Al4InSb5 (Imm2), Sn atom occupying an In lattice site (SnIn)
functional: r2SCAN+rVV10 with HSE06 band edges
transition level above valence band (+1/0): 1.14 eV
transition level below conduction band (+1/0): 0.46 eV
transition level above valence band (0/-1): 1.38 eV
transition level below conduction band (0/-1): 0.22 eV

B2CS (I-42d), vacancy on the S sublattice (VS)
functional: HSE06
remark: further charges may be stable
transition level above valence band (+2/+1): 0.39 eV
transition level below conduction band (+2/+1): 1.83 eV
transition level above valence band (+1/0): 0.88 eV
transition level below conduction band (+1/0): 1.34 eV

RbBe2P3O10 (C2/c), interstitial Be
functional: DD-RSH-CAM
transition level above valence band (+2/0): 6.15 eV
transition level below conduction band (+2/0): 4.65 eV
transition level above valence band (-3/-4): 9.85 eV
transition level below conduction band (-3/-4): 0.95 eV

Ca3B2N4 (Pnnm), Be atom occupying a B lattice site (BeB), Wyckoff position 8h (0.24, 0.0, 0.26)
functional: r2SCAN with HSE06 band edges
remark: further charges may be stable
transition level above valence band (0/-1): 1.00 eV
transition level below conduction band (0/-1): 2.57 eV

AlIn3P4 (P-43m), In interstitial (In(i))
functional: r2SCAN with HSE06 band edges
remark: further charges may be stable
transition level above valence band (+1/-1): 1.94 eV
transition level below conduction band (+1/-1): 0.06 eV

hexagonal lanthanum oxide, N–Ge complex (NO–GeLa)
functional: r²SCAN
remark: the host may rearrange around Ge_La–N_O(-2); some electrons of Ge_La–N_O(-4) may be the host's own
transition level above valence band (-2/-4): 3.88 eV

IGZO (P2/m), vacancy–N complex (VZn–NO), compositionally ordered alloy
functional: PBE0
remark: N_O–v_Zn(+3) can rearrange into a lower defect; the host may rearrange around N_O–v_Zn(+3); N_O–v_Zn(+2) can rearrange into a lower defect; the host may rearrange around N_O–v_Zn(+2); N_O–v_Zn can rearrange into a lower defect
transition level above valence band (+3/+2): 1.99 eV

GeS2O6 (P21/c), vacancy on the O sublattice (VO), Wyckoff position 4e at (0.28, 0.17, 0.97)
functional: r2SCAN with HSE06 band edges
transition level above valence band (+2/+1): 1.15 eV
transition level below conduction band (+2/+1): 3.92 eV
transition level above valence band (+1/0): 2.25 eV
transition level below conduction band (+1/0): 2.82 eV
transition level above valence band (0/-1): 4.01 eV
transition level below conduction band (0/-1): 1.06 eV

GaAlO3 (Pna21), Cl on O's site, site 4a at 0.03 0.34 0.06
functional: HSE06
remark: further charges may be stable
transition level above valence band (+1/0): 5.26 eV
transition level below conduction band (+1/0): 0.02 eV

P2Te2O9 (Cc), C atom occupying an O lattice site (CO), crystallographic site 4a located at 0.07, 0.09, 0.17
functional: HSE06
remark: further charges may be stable
transition level above valence band (+4/+3): 1.49 eV
transition level below conduction band (+4/+3): 3.58 eV
transition level above valence band (+3/+2): 1.68 eV
transition level below conduction band (+3/+2): 3.39 eV
transition level above valence band (+2/-1): 2.69 eV
transition level below conduction band (+2/-1): 2.38 eV

Ag2AlBSe4 (I-4), Ag vacancy, site 2c at 0 0.5 0.25
functional: HSE06
transition level above valence band (0/-1): 0.12 eV
transition level below conduction band (0/-1): 2.24 eV

AlZnSbTe (R3m), antisite Al on the Zn sublattice (AlZn)
functional: r2SCAN+rVV10 with HSE06 band edges
transition level above valence band (+1/-1): 1.77 eV
transition level below conduction band (+1/-1): 0.28 eV

ZnMgSeS (P3m1), vacancy on the Se sublattice (VSe)
functional: DD-RSH-CAM
remark: further charges may be stable
transition level above valence band (+2/+1): 2.01 eV
transition level below conduction band (+2/+1): 1.64 eV
transition level above valence band (+1/0): 2.10 eV
transition level below conduction band (+1/0): 1.55 eV

La3BO3N2 (Pnma), C atom occupying an O lattice site (CO), 4c lattice site at (0.4, 0.25, 0.42) in reduced coordinates
functional: DD-RSH-CAM
transition level above valence band (-1/-2): 2.42 eV
transition level below conduction band (-1/-2): 0.27 eV

SnMg2GeN4 (Pmn21), O atom occupying a N lattice site (ON), crystallographic site 2a located at 0, 0.67, 0.64
functional: HSE06
transition level above valence band (+1/0): 2.70 eV
transition level below conduction band (+1/0): 0.03 eV

Ga4HgAs4Se (R3m), antisite As on the Se sublattice (AsSe)
functional: r2SCAN+rVV10 with HSE06 band edges
transition level above valence band (0/-1): 0.21 eV
transition level below conduction band (0/-1): 0.77 eV

Al2Cu2TeSe3 (C2), N atom occupying a Te lattice site (NTe)
functional: HSE06
transition level above valence band (0/-1): 0.08 eV
transition level below conduction band (0/-1): 2.01 eV

AgSnO(AsO4) (C2/c), As on Sn's site
functional: HSE06
transition level above valence band (+1/-1): 1.98 eV
transition level below conduction band (+1/-1): 0.31 eV

SbAs3Te6 (P21/m), vacancy on the As sublattice (VAs), Wyckoff position 2e at (0.58, 0.25, 0.63)
functional: HSE06
transition level above valence band (+1/-3): 0.41 eV
transition level below conduction band (+1/-3): 0.26 eV

Mo4Nd2TlLiO16 (C2/c), vacancy on the Mo sublattice (VMo), Wyck. 8f, x/a = 0.01, y/b = 0.25, z/c = 0.65
functional: HSE06
remark: 4f levels left out
transition level above valence band (-1/-2): 1.79 eV
transition level below conduction band (-1/-2): 2.02 eV
transition level above valence band (-2/-3): 2.06 eV
transition level below conduction band (-2/-3): 1.75 eV

paralstonite barium calcium carbonate, interstitial H atom (H(i))
functional: DD-RSH-CAM
transition level above valence band (+1/-1): 5.52 eV
transition level below conduction band (+1/-1): 3.47 eV

Mg6GeO8 (Fm-3m), Cl atom occupying an O lattice site (ClO), Wyckoff position 24e at (0.23, 0, 0)
functional: HSE06
remark: further charges may be stable
transition level above valence band (+1/-1): 5.10 eV
transition level below conduction band (+1/-1): 1.08 eV

AlInCu2Te4 (I-4), vacancy on the Cu sublattice (VCu), 2c lattice site at (0, 0.5, 0.25) in reduced coordinates
functional: r2SCAN+rVV10 with HSE06 band edges
transition level above valence band (0/-1): 0.05 eV
transition level below conduction band (0/-1): 1.50 eV

CdZn2Te3 (Cc), F on Te's site, site 4a at 0.13 0.26 0.87
functional: HSE06
transition level above valence band (+1/-1): 1.30 eV
transition level below conduction band (+1/-1): 0.71 eV